Computed values

formula; space group; case; theory; result; experiment
La2Cu3AuGe4; No. 115; -; r2SCAN; ΔH_f -0.59 eV/atom; -
CsRbH2Cl4; No. 97; -; HSE06; theoretical minimum direct band gap 6.604 eV; -
AlGeBr5; Cc; -; HSE06; "theoretical smallest direct band-gap energy E_g,dir 3.65 eV; theoretical band gap with SOC 3.58 eV"; -
cubic Laves phase LaPt2; -; -; r2SCAN; "number of 5d electrons per lanthanum atom in filled states 2.2; band center ε_5d − E_F of occupied La states -3.33 eV; number of 4f electrons per lanthanum atom in filled states 0.2; band center ε_4f − E_F of occupied La states -2.56 eV; number of 5d electrons per platinum atom in filled states 8.9; band center ε_5d − E_F of occupied Pt states -3.56 eV"; -
Fr2AgCmCl6; No. 225; -; r2SCAN+rVV10; "VB effective density of states at 300 K 2.5e+20 cm^-3; valence-band separation E_v1 − E_v2 within the VBM spin channel 0.00 eV; energy separation between the spin-up and spin-down valence-band maxima 0.25 eV"; -
Ba2SrPd4Sn3; P-4m2; -; r2SCAN; "Ba-5d N(E_F) per eV per Ba atom 0.65; Sr-4d N(E_F) per eV per Sr atom 0.38; Pd-4d N(E_F) per eV per Pd atom 0.26; Sn-5s N(E_F) per eV per Sn atom 0.047; Sn-5p N(E_F) per eV per Sn atom 0.78"; -
Na2SrThBr8; No. 10; -; r2SCAN+rVV10 shifted to the HSE06 gap; "refractive index at 589 nm for light polarized at 37° to a 1.78; refractive index n_b at 589 nm 1.81; refractive index at 589 nm at 39° to the c axis 1.82"; -
TaW4Cr4; No. 139; -2% (001) biaxial strain; r2SCAN+SOC; mean density of states in a window of roughly ±0.2 eV centred on E_F 0.479 states/eV per atom; -
Na3TbEr2O6; No. 12; -; r2SCAN; "number of 5d electrons per terbium atom in filled states 1.3; centroid of the occupied Tb 5d PDOS (E_VBM = 0) -1.79 eV; number of 5d electrons per erbium atom in filled states 1.3; centroid of the occupied Er 5d PDOS (E_VBM = 0) -1.77 eV; number of 2p electrons per oxygen atom in filled states 5.0; centroid of the occupied O 2p PDOS (E_VBM = 0) -1.16 eV"; -
RhS4; No. 14; -; r2SCAN+rVV10; "interband contribution to ε_2 at 0.5 eV 27; interband contribution to ε_2 at 0.75 eV 13; interband contribution to ε_2 at 1 eV 6.0; interband contribution to ε_2 at 1.25 eV 3.3; interband contribution to ε_2 at 1.5 eV 4.7; interband contribution to ε_2 at 2 eV 11"; -
BaMg2PtAg; No. 107; -; r2SCAN; "unscreened Drude plasma energy 4.57 eV; lowest principal unscreened plasma frequency 4.45 eV; energy of the lowest-lying plasmon 7.60 eV; plasmonic quality factor −ε_1/ε_2 at 633 nm 1.2; solar absorptance of an opaque sample 31 %; light transmittance τ_v of a 10 nm layer 42 %"; -
CaCdZn2Te4; No. 160; -; MACE-MPA-0 (machine-learned potential); lowest zone-center optical phonon frequency (negative if imaginary) 15.89 cm^-1; -
Sc3Si5; P31m; neutral Si-on-Sc antisite, 24-atom cell, Sc-rich; MACE-MPA-0 (machine-learned potential); defect formation energy 4.22 eV; -
C13H10BrN3O3; No. 2; -; r2SCAN+rVV10; theoretical smallest direct band-gap energy E_g,dir 2.95 eV; -
C15H18Cl2O; No. 5; -; r2SCAN+rVV10; "number of 2p electrons per carbon atom in filled states 2.9; centroid of the occupied C 2p PDOS (E_VBM = 0) -4.57 eV; number of 1s electrons per hydrogen atom in filled states 0.7; centroid of the occupied H 1s PDOS (E_VBM = 0) -4.98 eV; number of 2p electrons per oxygen atom in filled states 4.2; centroid of the occupied O 2p PDOS (E_VBM = 0) -4.74 eV"; -
Cu3Si; Pm-3n; -; r2SCAN; ΔH_f 0.00 eV/atom; Cu3Si (phase not stated): formation enthalpy = -13.6 kJ/mol
FrCu2BrCl2; No. 11; -; r2SCAN+rVV10; average volume per atom 26.2 Å³/atom; -
CaLa2SnO6; No. 148; -; WC; m_e* 0.57 m0; -
Mg2InAl; No. 166; -; r2SCAN; "wavelength of the dip in reflectivity 690 nm; reflectance at the dip 71 %"; -
RbLiZn2O3; No. 136; electron carriers; HSE06 + spin-orbit coupling; "Seebeck coefficient at 300 K and a carrier concentration of 1e+18 cm⁻³ -356 μV/K; Seebeck coefficient at 300 K and a carrier concentration of 1e+19 cm⁻³ -171 μV/K; Seebeck coefficient at 300 K and a carrier concentration of 1e+20 cm⁻³ -48 μV/K"; -
Cs3VO3Se; No. 11; -; r2SCAN+rVV10; "energy above hull (E_hull) 0.0 meV atom⁻¹; E_coh per atom 4.52 eV/atom; ρ_calc 4.56 g/cm3"; -
dysprosium(III) selenide (Dy2Se3); No. 62; -; r2SCAN; "hole effective mass along c 0.36 m0; m_h* along a 0.73 m0; m_h* (∥ b) 1.7 m0"; -
K2ThCu2S4; No. 12; at 3 GPa; HSE06; "maximum first-shell S–neighbour separation r_max 2.400 Å; volumetric change -6.333 %"; -
CsLu2F7; No. 65; -; r2SCAN; m_e* 0.53 m0; -
orthorhombic bismuth titanate; No. 41; -; r2SCAN; "m_h* along a 3.0 m0; hole effective mass along c 4.2 m0"; -
Pd2CuAg; No. 166; -; r2SCAN; "interband contribution to ε_2 at 3 eV 9.7; interband contribution to ε_2 at 5 eV 5.3"; -
BABF (BaAl(BO3)F2); No. 190; -; r2SCAN; "number of 5p electrons per barium atom in filled states 5.9; centroid of the occupied Ba 5p PDOS (E_VBM = 0) -9.63 eV; number of 3p electrons per aluminum atom in filled states 0.6; centroid of the occupied Al 3p PDOS (E_VBM = 0) -3.99 eV; number of 2p electrons per boron atom in filled states 1.1; centroid of the occupied B 2p PDOS (E_VBM = 0) -3.75 eV"; -
LaMg3P3; No. 194; -; r2SCAN; "electric field gradient V_zz at La 1.81 ×10²¹ V/m²; EFG asymmetry parameter η at the La site 0.00; magnitude of the La quadrupole coupling constant 9.01 MHz; highest NQR transition frequency for La 1.93 MHz"; -
SiCl2F3I; No. 64; at 2 GPa; HSE06+D3(BJ); theoretical E_gap 3.34 eV; -
NaCl-type strontium sulphide; -; -; r2SCAN+rVV10; "mean Sr on-site force constant 87 N/m; mean S on-site force constant 82 N/m"; -
Ca2ZrMoO6; No. 2; -; r2SCAN+U; "electric field gradient V_zz at Ca -2.61 ×10²¹ V/m²; EFG asymmetry parameter η at the Ca site 0.46; magnitude of the Ca quadrupole coupling constant 2.58 MHz; highest NQR transition frequency for Ca 0.540 MHz; electric field gradient V_zz at Zr -4.38 ×10²¹ V/m²; EFG asymmetry parameter η at the Zr site 0.37"; -
Ca2MgAl2; No. 71; -; r2SCAN; "Ca-3d N(E_F) per eV per Ca atom 0.50; Al-3p N(E_F) per eV per Al atom 0.49"; -